Computed values

[r2SCAN+rVV10 shifted to the HSE06 gap] ordered LiTlSe1.5S0.5 (space group C2): refractive index for 589 nm light polarised at an angle of 6° to the a-axis = 3.04, n (E ∥ b, λ = 589 nm) = 3.09, refractive index at 589 nm nearly normal to the ab plane = 3.13